Computed values

AlGa₅N₆ [No. 157] | DFT (PBE) | unit cell volume (12 atoms): 138.8 Å³
MnFe₂Co [No. 139] | MEAM (force field) | unit cell volume (Z = 2): 93.40 Å³ | volume per atom: 11.67 Å³
NbPtAl₂ [No. 123] | SevenNet-l3i5 (machine-learned potential) | volume of the unit cell (Z = 1): 62.85 Å³
CaAl₂Ge₂ [No. 164] | DFT (PBEsol) | cell volume (5 atoms): 105.7 Å³ | volume per atom: 21.13 Å³
Sc₄C₃ [No. 220] | r2SCAN+rVV10 | cell volume: 370.4 Å³ | number of formula units Z: 4
beta-silicon nitride [No. 176] | r2SCAN+D4 | unit cell volume: 144.7 Å³ | number of formula units Z: 2
scandium niobate (ScNbO₄) [No. 36] | HSE06 hybrid DFT | unit-cell volume (24 atoms): 303.3 Å³
SrZnAsF [No. 129] | PBE+D4 | unit cell volume: 153.9 Å³ | number of formula units Z: 2 | volume per atom: 19.23 Å³